r2SCAN run on BiInTeO6 (P-31c) finished: total spin moment per formula unit = 0.00 μB